Simulation summary

## a-SiC2.565N0.783 (2.581 g/cc)
r²SCAN+rVV10 results
remark: a learned potential made the glass
isotropic pressure: -2.4 GPa